1. Al4O5 (space group P21/c): r²SCAN unit cell volume (72 atoms) 707.8 Å³
2. Cu2HgSnSSe3 (space group Cm): PET-OMat-S+D3(BJ) (machine-learned potential) unit cell volume (Z = 2) 376.1 Å³
3. LaEuAg2Cu2Ge4 (space group C222): GGA-PBEsol unit cell volume (Z = 2) 375.8 Å³
4. orthorhombic In3Ga3AsSb5 (space group No. 25): r²SCAN unit cell volume (12 atoms) 300.5 Å³
5. monoclinic Ag8CuSn2 (space group No. 12): HSEsol unit cell volume 381.0 Å³, number of atoms in the cell 22, volume per atom 17.32 Å³
6. monoclinic PtAgO2 (space group No. 10): GGA-PBEsol unit cell volume (8 atoms) 106.8 Å³
7. trigonal In2GaP3 (space group No. 156): GGA-PBEsol unit cell volume 144.4 Å³, number of formula units Z 1
8. SrCaSn (space group P63/mmc): r²SCAN unit cell volume (6 atoms) 200.0 Å³
9. hexagonal SnSiO4 (space group No. 173): HSE06 unit cell volume (12 atoms) 234.5 Å³, volume per atom 19.54 Å³
10. triclinic CrW2Mo2O15 (space group No. 2): r2SCAN+rVV10 unit cell volume 521.6 Å³, number of formula units Z 2, volume per atom 13.04 Å³
11. trigonal Bi3Te3Cl2F (space group No. 157): r2SCAN+rVV10 unit cell volume (Z = 1) 288.7 Å³, volume per atom 32.08 Å³
12. trigonal Hf2N (space group No. 164): r²SCAN unit cell volume 46.49 Å³, number of atoms in the cell 3
13. rhombohedral LiCuCl2 (space group No. 166): r²SCAN unit cell volume (hexagonal axes) 199.5 Å³, number of formula units Z 3, volume per atom 16.63 Å³
14. monoclinic C2H6CdO6 (space group No. 14): r2SCAN+rVV10 unit cell volume (60 atoms) 616.2 Å³
15. hexagonal Ru3Ni (space group No. 187): r2SCAN+rVV10 unit cell volume (Z = 1) 51.13 Å³
16. CdI2-type TiTe2: LDA unit cell volume (3 atoms) 76.17 Å³, volume per atom 25.39 Å³